DFT results

Q: What does r²SCAN give for trigonal RbIrPbH6 (P3m1, trigonal)?
A: The heat of formation is -0.20 eV per atom.

Task: estimate the r²SCAN result for tetragonal In8Al (I4/mmm, tetragonal).
Answer: length of lattice vector a 10.15 angstrom, lattice parameter c 4.411 angstrom, theoretical density 6.904 g cm⁻³, ⟨d_NN⟩ 3.207 angstrom and closest atom–atom distance 3.189 angstrom

Q: What does HSE12s give for tetragonal MnSnAl (P42/mmc, tetragonal) (remark: doubtful)?
A: The lowest q = 0 optical phonon frequency ν_opt (minus sign if imaginary) is -55.35 cm-1.

Q: What does r²SCAN give for Ca5ZnPb3 (P63/mcm)?
A: The mean Bader basin volume V_Bader of Ca is 16.0 Å^3, the mean Bader basin volume V_Bader of Zn is 31.3 Å^3 and the mean Bader basin volume V_Bader of Pb is 52.0 Å^3.

Q: What does HSE06 + spin-orbit coupling give for conduction-band electrons in monoclinic lanthanum diselenide (LaSe2) (P21/c, monoclinic)?
A: The Seebeck coefficient at 600 K and a carrier concentration of 1e+18 cm⁻³ is -442 μV/K, the Seebeck coefficient at 600 K and a carrier concentration of 1e+19 cm⁻³ is -263 μV/K and the Seebeck coefficient at 600 K and a carrier concentration of 1e+20 cm⁻³ is -103 μV/K.

Task: estimate the r²SCAN result for tetragonal Ca2HfRh5Si2 (P4/mbm, tetragonal).
Answer: interband contribution to ε_2 at 0.5 eV 57, interband contribution to ε_2 at 0.75 eV 39, interband contribution to ε_2 at 1 eV 22, interband contribution to ε_2 at 1.25 eV 19, interband contribution to ε_2 at 1.5 eV 17 and interband contribution to ε_2 at 2 eV 13

Q: What does r²SCAN give for tetragonal ScZn12(101) (I4/mmm, tetragonal)?
A: The surface energy per unit area is 1.06 J m⁻².

Q: What does r²SCAN give for cubic TaW3 (Fm-3m, cubic)?
A: The theoretical density is 18.65 g cm⁻³, the formation energy with respect to competing phases is 6 meV atom⁻¹, the cohesive energy (E_coh) is 8.06 eV per atom and the DOS at E_F is 0.40 per eV per atom.

Q: What does r²SCAN give for rhombohedral Ga7S10 (R32, rhombohedral)?
A: The 1D u_rms(Ga) at 0 K is 0.044 angstrom and the 1D u_rms(S) at 0 K is 0.053 angstrom.

Q: What does r²SCAN give for tetragonal TiPt3Zn2 (P4/mmm, tetragonal)?
A: The per-atom electron population of the occupied Ti(3d) states is 2.8, the occupied Ti 3d band centre relative to E_F is -2.48 eV, the per-atom electron population of the occupied Pt(5d) states is 9.2, the occupied Pt 5d band centre relative to E_F is -3.84 eV, the per-atom electron population of the occupied Zn(3d) states is 10 and the occupied Zn 3d band centre relative to E_F is -7.59 eV.

Task: estimate the r²SCAN result for orthorhombic Ba3Pt3Ga8 (Immm, orthorhombic).
Answer: mean Bader basin volume V_Bader of Ba 26.4 Å^3, mean Bader basin volume V_Bader of Pt 25.8 Å^3 and mean Bader basin volume V_Bader of Ga 20.2 Å^3

Q: What does r²SCAN give for triclinic Ba2Sn8Sb (P-1, triclinic)?
A: The nearest-neighbour spacing d(Sn–Sn) is 3.01 angstrom, the nearest-neighbour Sn–Sb distance is 3.18 angstrom and the nearest-neighbour Ba–Sb distance is 3.57 angstrom.

Q: What does r²SCAN give for rhombohedral BaSi(BO3)2 (R-3, rhombohedral) (at 600 K)?
A: The κ_L along a in a single 100 nm grain is 4.8 W/(m·K), the b-axis lattice thermal conductivity of a single 100 nm grain is 4.8 W/(m·K) and the c-axis lattice thermal conductivity of a single 100 nm grain is 1.1 W/(m·K).

Task: estimate the GGA-PBEsol result for monoclinic Al4PAsSb2 (Cm, monoclinic) (+3% uniaxial strain along [001], other dimensions held) (remark: doubtful).
Answer: electron effective mass 0.34 m_e

Q: What does GGA-PBEsol give for cubic ordered Mg0.5Cd1.5Ge (Pn-3m, cubic)?
A: The volume is 22.2 Å³/atom.

Task: estimate the r²SCAN result for trigonal yttrium titanium tantalate (YTiTaO6) (P-31c, trigonal).
Answer: VB1–VB2 splitting 0.00 eV

Q: What does r²SCAN give for tetragonal Ba2AgAu4Ga3 (P-4m2, tetragonal)?
A: The interband contribution to ε_2 at 3 eV is 5.3 and the interband contribution to ε_2 at 5 eV is 5.9.

Q: What does r²SCAN give for L-Mg2NF?
A: The static relative permittivity is 10.2.

Task: estimate the r²SCAN result for tetragonal ScRhSnAl4 (P4/mmm, tetragonal) (+1% biaxial strain in the (100) plane, other dimensions held).
Answer: ⟨d_NN⟩ 2.665 angstrom, d_min(Sc–first shell) 3.005 angstrom and maximum first-shell Sc–neighbour separation r_max 3.040 angstrom

Task: estimate the r²SCAN result for cubic Cr3Rh (Pm-3n, cubic).
Answer: Cr 3d partial density of states at the Fermi level per eV per Cr atom 0.99 and Rh 4d partial density of states at the Fermi level per eV per Rh atom 0.70

Q: What does r²SCAN + spin-orbit coupling give for rhombohedral V7Fe6 (R-3m, rhombohedral)?
A: The magnetocrystalline anisotropy energy per unit volume is 0.87 MJ/m³, the magnetic anisotropy energy (MAE) is 0.080 meV per magnetic atom, the hardness parameter κ is 1.63, the upper bound on (BH)_max is 83 kJ/m³ and the magnetic polarization J (spin only) is 0.64 T.

Q: What does r²SCAN give for rhombohedral LaPt4GaAl2 (R-3m, rhombohedral)?
A: The theoretical band gap in the presence of spin-orbit coupling is 0.00 eV.

Task: estimate the r²SCAN result for tetragonal Li2Mg3Pt2Ga (P-4m2, tetragonal).
Answer: resistivity × MFP, worst axis 16.4 ×10⁻¹⁶ Ω m²

Q: What does r²SCAN give for tetragonal SrLa2Cu2 (P4/mbm, tetragonal)?
A: The ⟨q_Bader⟩(Sr) is 0.85 e, the ⟨q_Bader⟩(La) is 0.97 e and the ⟨q_Bader⟩(Cu) is -1.40 e.